Calculated properties

SrAuSb (P6₃/mmc) was studied in N12, where its volume of the unit cell (Z = 2) equals 163.9 Å³.
Sn7Ge6Si3 (Pm) was studied in DFT (PBEsol), where its cell volume equals 431.7 Å³ and its number of atoms in the cell equals 16.
Within r2SCAN+rVV10, SrY₃Si₄ (Imm2) is found to have a volume of the unit cell (16 atoms) of 365.6 Å³.
In₅N₂PAs₂ (Cm) was studied in DFT (PBEsol), where its cell volume equals 433.8 Å³ and its number of atoms in the cell equals 20.
Within HISS, Zr₃NbN₄ (I4/mmm) is found to have a unit cell volume of 183.3 Å³, a number of formula units Z of 2 and a volume per atom of 11.46 Å³.
Sr2MgSi2O7 (P-1) was studied in DFT (r2SCAN), where its volume of the unit cell equals 307.9 Å³, its number of atoms in the cell equals 24 and its volume per atom equals 12.83 Å³.
Within DFT (r2SCAN), cadmium(II) carbonate (Pnma) is found to have a unit cell volume (Z = 4) of 236.6 Å³.
Ba₃SrAl₂Os₂O₁₂ (Pn3̄m) was studied in DFT (r2SCAN), where its unit cell volume (40 atoms) equals 486.0 Å³.